DFT results

PBE+D3(BJ) gives AgGaSSe (P3m1) a unit cell volume (Z = 2) of 193.5 Å³ and a volume per atom of 24.19 Å³.

BEEF-vdW predicts that Pd₃Tl₂SeS (R3m) has a unit cell volume (hexagonal axes, 21 atoms) of 467.2 Å³.